LiPt₂CdGa₂ [#164] was studied in r2SCAN meta-GGA, where its states at Fermi level with spin-orbit coupling equals 0.28 per eV per atom.

amorphous Ga66Zn18In8Sn8 oxide was studied in r2SCAN+rVV10 (remark: a learned potential made the glass), where its density equals 5.588 g/cm³, its Young's modulus equals 108.047 GPa, its mean coordination of the cations equals 4.701, its mean bond length equals 1.948 Å and its formation energy equals -1.899 eV/atom.

YLuH4S4Cl2 [Pm] was studied in HSE06 hybrid DFT (remark: doubtful: it includes the strain energy of another functional's geometry), where its energy of mixing from LuH2S2Cl and YH2S2Cl in the P21/m structure equals 0.535 meV/atom.

Within r2SCAN+D4, ZrVI₆ [#162] is found to have a volume of 38.7 Å³ per atom.

Within r2SCAN meta-GGA, Ti₃Rh₂Cu [#123] is found to have a unscreened plasma energy of free electrons of 3.58 eV, a least unscreened plasma energy over polarisations of 1.69 eV, a lowest plasmon of 12.75 eV, a plasmonic quality −ε1/ε2 at 633 nm of 0.14, a sunlight absorbed by an opaque piece of 43 % and a daylight through a 10 nm film of 35 %.

Immm Ti₃B₄(001) grown on Fm3̄m Cu(100), fit 4 was studied in r2SCAN+rVV10, where its work of separation equals 3.20 J/m², its shortest distance across equals 2.25 Å and its contact potential equals -0.887 eV.

Within HSE06 hybrid DFT, the Sr_Na defect (site 1 of 2) in sodium tetraselenide (NaSe₂) [#122] (1 in 16) is found to have a calculated widest gap near the Fermi level of 1.694 eV and a calculated gap between filled and empty levels of 0.000 eV.

Ti₂Al [#194] was studied in r2SCAN+SOC, where its density of states within about 0.2 eV of the Fermi level equals 1.026 states/eV per atom.

Au₂TiSe₃ [#44] was studied in r2SCAN meta-GGA (remark: doubtful), where its mean electron effective mass equals 2.69 electron masses.

Ru₄Rh₃Co [#6] (+1.6% biaxial strain in the (001) plane) was studied in r2SCAN meta-GGA, where its density of states within about 0.2 eV of the Fermi level equals 1.004 states/eV per atom, its spin polarisation near the Fermi level equals 6.43 % and its largest spin moment on one atom equals 2.003 μB.

Within HISS, Re substituting for Ag in L12 Pt3Ag [Pm-3m] (1 in 8) is found to have a density of states within about 0.4 eV of the Fermi level of 0.651 states/eV per atom.

ScAlN₂ [#160] (-1% biaxial strain in the (11-20) plane) was studied in r2SCAN meta-GGA, where its energy relative to the unstrained cell equals 2.842 meV/atom and its mean in-plane stress, positive in tension equals -3.412 GPa.